* tetragonal Ga1 Mn1 Sn1 (I4/mmm): GGA-PBEsol (remark: other calculations of this phase find no net moment) magnetic moment 2.14 μB per formula unit
* Ba2MgMoO6 (Fm-3m): r²SCAN magnetic moment 0.00 μB per formula unit
* Mn6GaGe (P4/mmm): r²SCAN net magnetic moment per formula unit 3.52 μB
* orthorhombic Al2 La3 O9 Ti1 (Cmmm): r2SCAN+rVV10 (remark: another spin order may be lower) total magnetic moment 0.96 μB/formula unit
* tetragonal P2 Pt2 U1 (P4/nmm): DFT-LDA (remark: another spin order may be lower) total spin moment per formula unit 2.40 μB
* cubic O12 Sc2 Si3 Sr3 (Ia-3d): r²SCAN total spin moment 0.00 μB per formula unit
* rhombohedral Mg1 Ni4 Ti3 (R-3m): OFR2 magnetic moment 0.00 μB per formula unit
* TiGe2O6 (Pnnm): r²SCAN net moment 0.00 μB per formula unit
* FeCo4Si2 (R-3m): BLYP (remark: another spin order may be lower) net magnetic moment per formula unit 4.38 μB
* V5SiO8 (F-43m): r2SCAN+U (remark: the magnetic order is undecided) net moment per formula unit 0.00 μB
* orthorhombic H1 Mn1 O2 (Pmn21): PBEsol+U (remark: not the ground state) net magnetic moment 4.0 μB/formula unit
* tetragonal Ga3 Li1 Na2 Te6 (I4/mcm): r2SCAN+rVV10 total spin moment 0.00 μB per formula unit
* cubic O3 Sr4 (I-43m): r²SCAN magnetic moment 0.00 μB per formula unit
* tetragonal Co4 Pa3 Sn4 Th1 (I-42m): GGA-PBEsol net magnetic moment per formula unit 0.00 μB
* orthorhombic C2 Mn1 Mo2 (Cmcm): r²SCAN net magnetic moment 0.00 μB per formula unit
* orthorhombic Bi2 Fe1 O6 Ti1 (Amm2): rSCAN (remark: another spin order may be lower) magnetic moment per formula unit 4.0 μB
* Fe2Co2N (P4/mmm): DFT-LDA net moment 7.26 μB per formula unit
* tetragonal F5 Fr1 K2 Pd1 (P4/mbm): r²SCAN total spin moment 0.00 μB/formula unit
* monoclinic Ir3 Os6 Ta1 (P21/m): r²SCAN net moment per formula unit 0.00 μB
* orthorhombic Al6 Ca1 Fe6 (Immm): r²SCAN net magnetic moment per formula unit 11.84 μB
* monoclinic Ca1 N6 Nd3 Ta2 (C2/m): r²SCAN (remark: 4f moments left out) net moment 0.00 μB/formula unit
* Sr2MgWO6 (Fm-3m): r²SCAN net magnetic moment 0.00 μB/formula unit
* tetragonal Fe1 Ga2 (P4/mmm): GGA-PBEsol (remark: other calculations of this phase find no net moment) magnetic moment per formula unit 1.78 μB
* cubic Ni1 Rh1 Y2 (Fm-3m): r²SCAN total spin moment 0.00 μB per formula unit
* Mn6AlSb (P4/mmm): r²SCAN net magnetic moment 0.00 μB/formula unit
* monoclinic Al2 Ca4 Sb2 Se3 (C2/m): r²SCAN total magnetic moment per formula unit 0.00 μB
* tetragonal Co8 Hf5 In5 Rh2 (I4/m): r²SCAN total magnetic moment per formula unit 0.00 μB
* tetragonal Cu1 Ge2 Hf1 (P4/nmm): r²SCAN total spin moment 0.00 μB/formula unit
* Heusler VCo2Ga: WC magnetic moment 1.99 μB per formula unit
* K3ErV2O8 (P-3m1): GGA-PBEsol (remark: other calculations of this phase find no net moment) magnetic moment 3.00 μB/formula unit
* trigonal As1 N2 U2 (P-3m1): DFT-LDA magnetic moment 1.11 μB per formula unit
* LiMnC2O6 (R32): PBE+D2 (remark: another spin order may be lower) magnetic moment per formula unit 4.0 μB